Computed values

Calculations on CrVO4-type InPO4 (Cmcm) with DFT-PBEsol yield a conventional cell volume (24 atoms) of 293.0 Å³.

Calculations on TiSi4C5 (R3m) with DFT-r2SCAN yield a conventional cell volume (hexagonal axes, 30 atoms) of 326.3 Å³.

Calculations on Al4 N1 P2 Sb1 (Amm2, no. 38) with BEEF-vdW yield a conventional cell volume (Z = 2) of 318.7 Å³ and a volume per atom of 19.92 Å³.

Calculations on La4 Mg1 O27 W8 (P3̄c1, no. 165) with DFT-r2SCAN yield a conventional cell volume (Z = 2) of 1057 Å³.

With DFT-PBEsol, we obtain for PbCaZr2O6 (P4/mmm) a conventional cell volume (Z = 1) of 139.9 Å³.

With vdW-DF-cx, we obtain for W2S3Se (Cm) a conventional cell volume (12 atoms) of 219.8 Å³ and a volume per atom of 18.32 Å³.

With rev-vdW-DF2, we obtain for Si2 Ti1 V1 (Immm, no. 71) a conventional cell volume of 110.9 Å³ and a number of formula units Z of 2.

Calculations on Ge4 Rh6 Zr1 (P6̄m2, no. 187) with DFT-r2SCAN yield a conventional cell volume of 165.6 Å³ and a number of formula units Z of 1.

With DFT-PBE, we obtain for As2 In5 Sb3 (I4̄m2, no. 119) a conventional cell volume of 673.7 Å³ and a number of formula units Z of 2.

With DFT-r2SCAN, we obtain for Hg2 Mg1 S4 Zn1 (R3m, no. 160) a conventional cell volume (hexagonal axes) of 563.0 Å³ and a number of formula units Z of 3.

With DFT-PBEsol, we obtain for Cl6 In1 K3 (Fm3̄m, no. 225) a conventional cell volume (40 atoms) of 1255 Å³.

Calculations on Hf2 P1 Zn1 (P2₁/m, no. 11) with DFT-r2SCAN yield a conventional cell volume (8 atoms) of 135.0 Å³.

With DFT-r2SCAN, we obtain for Cs9 Ni8 O17 (C2/m, no. 12) a conventional cell volume of 1518 Å³, a number of atoms in the cell of 68 and a volume per atom of 22.33 Å³.

Calculations on Ba3 O1 Rh1 (Pnma, no. 62) with r²SCAN+rVV10 yield a conventional cell volume (20 atoms) of 555.6 Å³.

With DFT-PBEsol, we obtain for Ba2Ir2CuRhB4 (C222) a conventional cell volume (Z = 2) of 335.1 Å³.

Calculations on Li4P2O7 (P-1) with DFT-HSE06 yield a conventional cell volume of 286.3 Å³, a number of formula units Z of 2 and a volume per atom of 11.01 Å³.

With DFT-PBEsol, we obtain for Zr3Ge (Pm-3n) a conventional cell volume of 158.4 Å³, a number of formula units Z of 2 and a volume per atom of 19.80 Å³.

With PET-OMat-S (machine-learned potential), we obtain for Mg2 S3 Zn1 (P3̄m1, no. 164) a conventional cell volume (6 atoms) of 104.9 Å³ and a volume per atom of 17.48 Å³.

Calculations on Al6 Cu1 La1 (P4/mmm, no. 123) with DFT (LDA) yield a conventional cell volume of 148.1 Å³ and a number of atoms in the cell of 8.

With DFT-PBEsol, we obtain for GeTe (germanium telluride) (P4/m, no. 83) a conventional cell volume of 489.1 Å³, a number of formula units Z of 8 and a volume per atom of 30.57 Å³.

With r²SCAN+rVV10, we obtain for Bi3 In8 (C2/m, no. 12) a conventional cell volume (22 atoms) of 612.5 Å³.

Calculations on Rb (Im-3m) with LAK yield a conventional cell volume (2 atoms) of 180.4 Å³.

With DFT-r2SCAN, we obtain for Cd5Mg2STe6 (Cm) a conventional cell volume (28 atoms) of 927.6 Å³ and a volume per atom of 33.13 Å³.

With DFT-r2SCAN, we obtain for Al1 Mg1 N3 Sr2 (P1̄, no. 2) a conventional cell volume of 211.5 Å³, a number of formula units Z of 2 and a volume per atom of 15.11 Å³.